[r²SCAN] Ho₂Pt₃Al₉ (space group Cmcm): compression modulus = 130 GPa
[r2SCAN with HSE06 band edges] AuGaS₂ (space group Cc), silicon on the gallium site: unpaired electron count at charge +1 = 0.00, unpaired electron count at charge 0 = 1, unpaired electron count at charge -1 = 0.00, unpaired electron count at charge -2 = 1
[MACE-MPA-0 (machine-learned potential)] NbRu₃RhAl₃ (space group Amm2): atomic volume = 14.3 Å³ per atom
[WC] SrO (space group P63/mmc): elastic stiffness constant C44 = 40.55 GPa, ν (Hill average) = 0.271, polycrystalline longitudinal sound velocity = 5.600 km s⁻¹, aggregate shear-wave velocity VS = 3.140 km s⁻¹, ΘD (elastic) = 408.8 K [observed: SrO (Fm-3m): Poisson's ratio 0.212 (300 K, Hill average of single-crystal elastic constants); SrO (rock salt, Fm-3m): longitudinal speed of sound 5.77 km/s (polycrystal), transverse speed of sound 3.423 km/s (single crystal, 298 K, Hill average from single-crystal constants, ultrasonic pulse), Debye temperature 437.8 K (298 K, from elastic constants, Hill average of single-crystal elastic constants, ultrasonic pulse)]
[r²SCAN] Sc₆IrAs₂ (space group P-62m): elastic tensor component C11 = 144 GPa, elastic tensor component C12 = 75.0 GPa, elastic tensor component C13 = 65.0 GPa, elastic tensor component C33 = 134 GPa, elastic tensor component C44 = 62.1 GPa
[r2SCAN+U] Sr₂MnGaO₅ (space group Ima2) (remark: without LO-TO splitting): maximum zone-center phonon frequency (no LO-TO splitting) = 750 cm-1
[r²SCAN] Sc₂Mg (space group Cmcm): Sc 3d PDOS at EF (states/eV/Sc atom) = 1.02
[r²SCAN] Gd(SeO4)F (space group Pnma): antiferromagnetic-to-paramagnetic transition temperature = 0.71 K, mean-field critical temperature = 1.4 K, Weiss temperature = -0.85 K, total magnon bandwidth W_mag = 0.13 meV, largest spin-wave velocity = 0.054 km s⁻¹, minimum magnon velocity v_min = 0.02 km s⁻¹
[DD-RSH-CAM] C12H12Br2CdN2O2 (space group P-1), F on O's site: donor level (+/0) above Ev = 2.72 eV, donor level (+/0) below Ec = 2.00 eV, acceptor level (0/-) above Ev = 2.87 eV, acceptor level (0/-) below Ec = 1.85 eV
[r²SCAN] CaB₂C₂ (space group I4/mcm): shear modulus = 103 GPa, E = 248 GPa, Poisson's ratio ν = 0.21, mass density = 2.70 g/cm³, hydrostatic bulk modulus = 112 GPa, elastic anisotropy (universal index) = 2.4
[GGA-PBEsol] K₂PdCl₄ (space group P4/mmm): polycrystalline shear modulus in the Voigt-Reuss-Hill approximation = 8.27 GPa, isotropic Young's modulus in the Voigt–Reuss–Hill (VRH) scheme = 20.76 GPa, elastic stiffness constant C11 = 30.00 GPa, elastic stiffness constant C12 = 5.52 GPa, elastic stiffness constant C13 = 7.94 GPa
[r²SCAN] GaHf₃N₅ (space group I-4m2) (remark: the magnetic order is undecided): site magnetic moment (max.) = 0.12 Bohr magnetons, saturation magnetic polarisation Js = 0.03 T, abs(P(EF)) = 68 %
[r2SCAN+rVV10] RbAgSe₄ (space group P2₁2₁2₁): energy above the convex hull = 0.0 meV/atom, atomisation energy per atom = 2.92 eV per atom, mass density = 4.99 g/cm³
[r2SCAN+SOC] hexagonal La₂O₃, -1.5% [1-100] uniaxial strain: strain energy Es = 1.072 meV/atom, uniaxial tensile stress (negative in compression) = -1.403 GPa
[r2SCAN+rVV10] Li3La2NpSe6 (space group C2/m): computed smallest direct band-gap energy Eg,dir = 1.22 eV
[GGA-PBEsol] La₃AuSi₃ (space group Imm2): computed band-gap energy = 0.00 eV